Simulation summary

crystal & method & minimum distance across the interface d$_{min}$ [Å] & interface dipole [eV] \\
\hline
Au(100) [Fm-3m]/ZnGa$_2$Se$_4$(001) [I-4] & r2SCAN+rVV10 & 2.54 & -0.578 \\
Pd$_4$Se(001) [P-42$_1$c]/BaO$_2$(001) [I4/mmm] & r2SCAN+rVV10 & 2.19 & 1.20 \\
P63/mmc NiSb(10-10) on R-3c LaAlO3(11-20) & r2SCAN+rVV10 & 2.19 & 0.56 \\
HfTe$_2$(0001) [P-3m1]/Si$_3$N$_4$(0001) [P6$_3$/m] & r2SCAN+rVV10 & 2.93 & -1.27 \\